r²SCAN gives Ca5Au6Ga4 in Cm, No. 8 an electronic density of states at the Fermi level N(E_F) of 0.46 per eV per atom.
r²SCAN gives Sr2Cu3O4Cl2 in I4/mmm (remark: without LO-TO splitting) a highest-frequency Γ mode without LO–TO splitting of 601 cm⁻¹.
r²SCAN predicts that Nd2Mn3Sb4S12 in P-1, No. 2 has a Nd 5d orbital occupancy per atom of 1.8, a Mn 3d orbital occupancy per atom of 5.3, a mean energy of the filled manganese 3d states measured from the valence band edge of -2.81 eV, a Sb 5s orbital occupancy per atom of 1.9, a mean energy of the filled antimony 5s states measured from the valence band edge of -8.43 eV and a Sb 5p orbital occupancy per atom of 2.3.
r2SCAN+U and HSE06 predicts that CuCrF5 in C2/c, No. 15 has a high-frequency relative permittivity of 2.48, an ionic permittivity of 4.78, a refractive index n of 1.57, a refractive index anisotropy (Δn) of 0.044, a below-gap reflectance of 0.050 and a clamped-ion polarisability of 6.67 Å³ per formula unit.
r²SCAN predicts that Heusler HfPd2Sn in Fm-3m, No. 225 has a volume of 17.6 Å³ per atom.
HISS predicts that BeZnSi2As4 in I-42m, No. 121 has a theoretical minimum direct band gap of 1.654 eV.
r²SCAN predicts that MnFe4SiB2 in I4/mcm, No. 140 has a reflectivity at 450 nm of 50 %, a reflectivity at 550 nm of 54 %, a reflectivity at 633 nm of 56 % and a reflectivity at 650 nm of 57 %.
r2SCAN+U predicts that the (101) surface of SrV3O7 in Pmmn (ending in O (out of VO) over 2 O, Sr, V (out of VO) and 2 O, from the bulk band edges) has a valence band maximum below the vacuum level of 5.40 eV.
DD-RSH-CAM predicts that a molybdenum-for-vanadium substitution (Mo_{V}) in zircon-type ScVO4 in I4_1/amd, No. 141 (remark: further charges may be stable) has an E_ZPL (hole capture, initial charge 0) of 4.49 eV, a Franck–Condon shift for hole capture at charge 0 of 1.43 eV, a mean phonon energy E_ph for capture of a hole by the 0 charge state of 87 meV, a Huang–Rhys factor (lower bound) for hole capture in the 0 charge state of 16.4, a classical nonradiative hole-trapping barrier (defect charge 0 before capture) of 1.63 eV and an emission maximum assuming radiative hole capture by a center of charge 0 of 3.05 eV.
HSE gives Ti4IrAg in P4/mmm, No. 123 an E_form of -0.44 eV/atom.
r2SCAN with spin–orbit coupling predicts that holes in the valence band of LiSr2Ge3 in Fmmm, No. 69 (remark: The undoped crystal's own electrons and holes change the coefficient by 10 μV/K or more up to 10²⁰ per cm³ at 300 K, up to 10²¹ at 600 K and up to 10²¹ at 900 K, and the second set's often at heavier doping and lower temperature too. Those values, of which some even have their sign reversed, hang on the overlap, and on giving electrons and holes the same relaxation time. r2SCAN can close a real gap. HSE06 gives these bands no gap) has a thermoelectric power at 600 K and a carrier density of 1e+18 cm⁻³ of -19 μV/K, a thermoelectric power at 600 K and a carrier density of 1e+19 cm⁻³ of -19 μV/K, a thermoelectric power at 600 K and a carrier density of 1e+20 cm⁻³ of -16 μV/K and a thermoelectric power at 600 K and a carrier density of 1e+21 cm⁻³ of 13 μV/K.
r2SCAN+rVV10 gives non-crystalline (La2O3)0.505(Al2O3)0.297(ZrO2)0.198 (remark: a learned potential made the glass) a mass density (ρ) of 5.32 g/cm3.